SrPt4In (space group F-43m), Tl substituting for In, 1 in 4; LDA; density of states within about 0.4 eV of the Fermi level 0.381 states/eV per atom
trigonal SnPt4Se10 (space group P-3m1, No. 164); r²SCAN+rVV10; density of states within about 0.4 eV of the Fermi level 0.176 states/eV per atom
cubic Ti6AlInN2 (space group Fm-3m, No. 225); LDA (VWN); density of states within about 0.4 eV of the Fermi level 1.110 states/eV per atom
tetragonal BaYLi2 (space group P4/mmm, No. 123); HSE06; density of states within about 0.4 eV of the Fermi level 0.986 states/eV per atom; highest zone-centre vibration of the computed cell 283.6 cm⁻¹
orthorhombic Co5B2Si (space group Fmmm, No. 69), neutral boron antisite on the silicon site (BSi), 32-atom cell; HSE06 (remark: doubtful: the cells may be in different spin or electronic states, so their differences needn't come from the stated change); density of states within about 0.4 eV of the Fermi level 0.170 states/eV per atom; spin polarisation near the Fermi level 7.31 %; net spin moment of the cell 28.89 μB; largest spin moment on one atom 1.738 μB
hexagonal WMo2C3 (space group P-62m, No. 189); HSE06; density of states within about 0.4 eV of the Fermi level 0.150 states/eV per atom
BaIrRhSi2 (space group I-4m2), neutral Rh vacancy, 25-atom cell; vdW-DF-cx; density of states within about 0.4 eV of the Fermi level 0.316 states/eV per atom
Au2Cu4Sn3Bi3 (space group P3m1), Ag substituting for Au (next to 6 Bi and 2 Cu), 1 in 6; HSE12; density of states within about 0.4 eV of the Fermi level 0.356 states/eV per atom
tetragonal Ta5NbC4 (space group P4/m, No. 83); r²SCAN+SOC; density of states within about 0.4 eV of the Fermi level 0.390 states/eV per atom; energy of mixing from Nb3C2 and Ta3C2 in the P4/mbm structure 2.636 meV/atom
hexagonal Hf3GeN2 (space group P63/mmc, No. 194), substitutional antimony on the germanium site (SbGe), 16.7% Sb; HSE06; density of states within about 0.4 eV of the Fermi level 0.256 states/eV per atom
monoclinic Zr3W3C5 (space group Cm, No. 8), +2% biaxial strain in the (001) plane, other dimensions held; vdW-DF-cx; density of states within about 0.4 eV of the Fermi level 0.397 states/eV per atom
orthorhombic TaNbWMo (space group Imm2, No. 44); rVV10; density of states within about 0.4 eV of the Fermi level 0.755 states/eV per atom